Calculated properties

Within HSE06+SOC, electrons in Al2SbAs in I-42d is found to have a Seebeck coefficient at 300 K (doping 1e+18 per cm³) of -473 μV/K, a Seebeck coefficient at 300 K (doping 1e+19 per cm³) of -278 μV/K, a Seebeck coefficient at 300 K (doping 1e+20 per cm³) of -109 μV/K and a Seebeck coefficient at 300 K (doping 1e+21 per cm³) of -31 μV/K.
Within DFT-r2SCAN, La4O3N in Cmmm (remark: metallic, and in good metals electrons carry most of the heat) is found to have a bulk over shear modulus of 1.97, a longitudinal sound speed of 5.50 km/s, a transverse sound speed of 3.02 km/s, a mean sound speed of 3.37 km/s, a Debye temperature of 387 K and a minimum lattice thermal conductivity of 0.96 W/(m K).
Zn2Al intermetallic in P-3m1 was studied in DFT-r2SCAN, where its colour CIELAB (L*) equals 92, its colour CIELAB (a*) equals 2, its colour CIELAB (b*) equals -2 and its colour CIELAB (C*) equals 3.
La4CoBi intermetallic in C2/c was studied in DFT-r2SCAN, where its interband ε2 (0.5 eV) equals 53, its interband ε2 (0.75 eV) equals 40, its interband ε2 (1 eV) equals 34, its interband ε2 (1.25 eV) equals 27, its interband ε2 (1.5 eV) equals 21 and its interband ε2 (2 eV) equals 19.
Within DFT-r2SCAN, barium zinc germanide (BaZnGe) in P-6m2 is found to have a formation energy of -0.59 eV/atom.
Within DFT-r2SCAN, La4As2O4S5 in P1 (remark: signs depend on the cell's orientation) is found to have an electrons' part of the Pockels coefficient (r11) of -1.84 pm/V, an electrons' part of the Pockels coefficient (r13) of -0.30 pm/V, an electrons' part of the Pockels coefficient (r22) of -1.03 pm/V, an electrons' part of the Pockels coefficient (r51) of -0.34 pm/V, an electrons' part of the Pockels coefficient (r63) of -0.13 pm/V and an electrons' part of the Pockels coefficient (r23) of 0.22 pm/V.
Within r2SCAN with HSE06 band edges, Ti vacancy in Ti2FePtSb2 in I-42d (in the growth that favours it most) is found to have a formation energy with Fermi level at valence band top (charge 0) of 1.80 eV, a formation energy with Fermi level at valence band top (charge -2) of 2.67 eV, a formation energy with Fermi level at valence band top (charge -3) of 3.64 eV and a formation energy with Fermi level at valence band top (charge -4) of 4.66 eV.
MgMnIn4Se8 in R3m (at 600 K) was studied in r2SCAN+rVV10, where its frequency below which heat is carried in 100 nm grains (50%) equals 33 cm-1 and its frequency below which heat is carried in 100 nm grains (90%) equals 87 cm-1.
In2ScB2N5 in R3m was studied in MS0 (remark: doubtful), where its hole mass (harmonic mean over directions) equals 0.607 m_e.
Fe2Pd8Au intermetallic in C2/m was studied in DFT-r2SCAN, where its shear modulus equals 56.2 GPa, its Young's modulus equals 152 GPa, its Poisson ratio equals 0.36, its density equals 11.8 g/cm³, its hydrostatic bulk modulus equals 176 GPa and its universal anisotropy index equals 1.1.
Within r2SCAN+rVV10, ordered La3IrTe0.5Se1.5 in C2/m is found to have an elastic constant (C11) of 130 GPa, an elastic constant (C12) of 37.0 GPa, an elastic constant (C13) of 48.4 GPa, an elastic constant (C22) of 104 GPa, an elastic constant (C23) of 51.7 GPa and an elastic constant (C33) of 95.6 GPa.
A random mixed crystal of HgMgTe (Hg content 11.4%) in F-43m was studied in DFT-HSE06, where its theoretical band gap with spin-orbit coupling equals 2.38 eV and its theoretical gap bowing equals 2.98 eV.
Within r2SCAN shifted to the HSE06 gap, Sr2H2Po in I4/mmm is found to have a theoretical onset above band gap of 0.76 eV, an onset of direct absorption at 10 per μm of 3.31 eV, a direct absorption at 589 nm of 0.00 per μm and an efficiency of an ideal solar cell 0.5 μm thick by direct absorption of 7.6 %.
Within r2SCAN+rVV10 and r2SCAN, CdInAsS in R3m is found to have a mean longitudinal polar phonon of 33 meV.
Ta2BSb in P63/mmc was studied in DFT-r2SCAN, where its states at Fermi level with spin-orbit coupling equals 0.24 per eV per atom.
Tl3BSe3 in P21/m was studied in r2SCAN+rVV10 and r2SCAN, where its strongest infrared line equals 708 cm-1, its strongest infrared line's intensity equals 737 km/mol, its total infrared intensity equals 2249 km/mol and its highest polar longitudinal frequency equals 729 cm-1.